Computed values

- CePuIr₂P₂ [P-3m1, No. 164]: DFT-r2SCAN magnetization M 0.0 μB per atom
- FeCo₈ [I4/mmm, No. 139]: vdW-DF-C09 magnetization M 1.7 μB per atom
- La₂TiWS₆ [P2₁/m, No. 11]: r²SCAN+rVV10 (remark: the magnetic order is undecided) magnetization M 0.1 μB per atom
- HgZn3Se4 [I-42m]: r²SCAN+rVV10 magnetization M 0.0 μB per atom
- K₂LiVCl₆ [Fm-3m, No. 225]: r²SCAN+U magnetization M 0.0 μB per atom
- V₃Rh₃Pt₂ [Immm, No. 71]: DFT-r2SCAN magnetization M 0.0 μB per atom
- Ag2Be2SnS5 [P-3m1]: r²SCAN+rVV10 magnetization M 0.0 μB per atom
- WFeBi2 [P-3m1]: r²SCAN+rVV10 (remark: the magnetic order is undecided) magnetization M 0.6 μB per atom
- Ba₇CaGe₈O₂₄ [P1, No. 1]: DFT-HSE06 magnetization M 0.0 μB per atom
- Ce2HfZrN4 [P2/m]: DFT-r2SCAN magnetization M 0.0 μB per atom
- Sc₆RhIn₂ [P-62m, No. 189]: DFT-r2SCAN magnetization M 0.3 μB per atom
- Zn₃BeO₄ [I-42m, No. 121]: DFT-r2SCAN magnetization M 0.0 μB per atom
- Mn₂IrGe [P4/mmm, No. 123]: HSE03 magnetization M 2.0 μB per atom
- Ba₆NiMn [P-31c, No. 163]: DFT-r2SCAN (remark: not the ground state) magnetization M 0.4 μB per atom
- BiInO₂F₂ [Pbcm, No. 57]: r²SCAN+rVV10 magnetization M 0.0 μB per atom
- Zn₂VSe₄ [I-4, No. 82], +2.4% biaxial strain in the (001) plane, other dimensions held: DFT-HSE06 magnetization M 0.1 μB per atom
- Mn₅Si₃ [Cmmm, No. 65]: DFT-r2SCAN magnetization M 0.0 μB per atom
- LuFe6Ga6 [Immm]: DFT-r2SCAN magnetization M 1.0 μB per atom
- β-TaON: r²SCAN+rVV10 magnetization M 0.0 μB per atom
- AgFeS₂ [I-4, No. 82]: AK13 magnetization M 0.0 μB per atom
- Ca2Fe9O13 [C2/m]: r²SCAN+U magnetization M 0.0 μB per atom
- LiFeI₄ [I-4, No. 82]: PBEsol+U magnetization M 0.0 μB per atom
- Ca2ZrF8 [I-42m]: DFT-r2SCAN magnetization M 0.0 μB per atom
- Y₂Te₂S [Pnma, No. 62]: r²SCAN+rVV10 magnetization M 0.0 μB per atom